First-principles data

Formula & Symmetry & Theory & Remark & Result \\
\hline
GeNb$_{7}$ & I4/mmm, no. 139 & MACE-MPA-0 (machine-learned potential) & - & cell volume (16 atoms) 282.6 Å³ \\
TiPtS4 & P-3m1 & rev-vdW-DF2 & - & cell volume 226.6 Å³; number of formula units Z 2 \\
CO$_{2}$ & P3$_{1}$21, no. 152 & GGA-PBEsol & - & cell volume (Z = 3) 64.54 Å³ \\
rocksalt InTe & - & r2SCAN+rVV10 & - & cell volume (8 atoms) 237.2 Å³ \\
NaSbTe2 & C2/c & r²SCAN & - & cell volume 534.4 Å³; number of atoms in the cell 16 \\
CuMo$_{2}$Rh & Pmmm, no. 47 & PET-MAD-S 1.6 (machine-learned potential) & - & cell volume (4 atoms) 56.15 Å³ \\
Sc2LuAlO6 & R3 & r²SCAN & - & cell volume (hexagonal axes) 338.5 Å³; number of formula units Z 3 \\
Ca2AsCl & R-3m & PBEsol+D3 & - & cell volume (hexagonal axes, Z = 3) 299.9 Å³; volume per atom 24.99 Å³ \\
BiF3 & Pnma & r2SCAN+rVV10 & - & cell volume 211.7 Å³; number of formula units Z 4; volume per atom 13.23 Å³ \\
F$_{11}$Hf$_{2}$Nd & Ibam, no. 72 & r²SCAN & - & cell volume 846.7 Å³; number of formula units Z 4; volume per atom 15.12 Å³ \\
In2S3 & R-3c & r2SCAN+rVV10 & - & cell volume (hexagonal axes) 661.6 Å³; number of atoms in the cell 30; volume per atom 22.05 Å³ \\
InN$_{2}$Ti$_{3}$ & P6$_{3}$/mmc, no. 194 & r²SCAN & - & cell volume (Z = 2) 152.0 Å³; volume per atom 12.67 Å³ \\
PbSbSc$_{2}$ & R-3m, no. 166 & HSE & - & cell volume (hexagonal axes, 12 atoms) 310.2 Å³; volume per atom 25.85 Å³ \\
Pb6SeSTe4 & C2/m & r²SCAN & - & cell volume (24 atoms) 778.5 Å³ \\
AsNa$_{2}$SbSe$_{4}$ & P-1, no. 2 & r2SCAN+rVV10 & - & cell volume (16 atoms) 422.6 Å³ \\
Cu$_{2}$InNi$_{2}$Sb & P-6m2, no. 187 & HSE & - & cell volume (Z = 1) 86.67 Å³ \\
HgMg$_{3}$Te$_{4}$ & P-43m, no. 215 & r2SCAN+D3(BJ) & - & cell volume 268.2 Å³; number of formula units Z 1; volume per atom 33.52 Å³ \\
Li4V3GaO8 & C2/m & PBE+U & - & cell volume 300.8 Å³; number of atoms in the cell 32 \\
Al$_{8}$CoNi$_{3}$ & Pm-3m, no. 221 & r²SCAN & - & cell volume 178.8 Å³; number of formula units Z 1; volume per atom 14.90 Å³ \\
AlCu$_{2}$Mo & F-43m, no. 216 & SevenNet-0 (machine-learned potential) & - & cell volume (16 atoms) 216.2 Å³ \\
Cd$_{3}$STe$_{3}$Zn & R3m, no. 160 & Stillinger-Weber (force field) & - & cell volume (hexagonal axes, 24 atoms) 722.5 Å³ \\
AgCl$_{8}$Fe$_{2}$K & P-3m1, no. 164 & r2SCAN+U+rVV10 & - & cell volume 369.2 Å³; number of atoms in the cell 12; volume per atom 30.77 Å³ \\
C$_{2}$PtTi$_{3}$ & P6$_{3}$/mmc, no. 194 & r²SCAN & - & cell volume 145.6 Å³; number of formula units Z 2 \\
Cu$_{3}$Ni & R-3m, no. 166 & EAM (force field) & - & cell volume (hexagonal axes) 148.6 Å³; number of atoms in the cell 12 \\
La$_{2}$Mn$_{2}$O$_{7}$ & Fd-3m, no. 227 & r2SCAN+U & - & cell volume 1088 Å³; number of atoms in the cell 88 \\
AlAs$_{2}$Ga & P1, no. 1 & PBEsol+D3 & - & cell volume 182.3 Å³; number of formula units Z 2; volume per atom 22.78 Å³ \\
SSe$_{3}$Sn$_{3}$Te$_{2}$ & P1, no. 1 & r2SCAN+D3(BJ) & doubtful: it relaxed to a cell whose proportions differ from the given one's by over 8% & cell volume (Z = 1) 252.5 Å³; volume per atom 28.06 Å³ \\
vacancy-ordered double perovskite Cl$_{6}$Rb$_{2}$Sn & Fm-3m, no. 225 & r2SCAN+D3(BJ) & - & cell volume (36 atoms) 1016 Å³ \\
AlGa$_{2}$InP$_{4}$ & C2, no. 5 & GFN1-xTB (tight binding) & - & cell volume 730.7 Å³; number of formula units Z 4; volume per atom 22.84 Å³ \\
AlGaPSb & Pmm2, no. 25 & PBE+D3 & - & cell volume 99.31 Å³; number of formula units Z 1 \\
B$_{3}$Fe$_{2}$Li$_{3}$MnO$_{9}$ & P1, no. 1 & r2SCAN+U & - & cell volume 177.7 Å³; number of atoms in the cell 18 \\
C$_{16}$H$_{30}$N$_{4}$O$_{2}$S$_{2}$ & P-1, no. 2 & r2SCAN+rVV10 & - & cell volume (54 atoms) 457.9 Å³ \\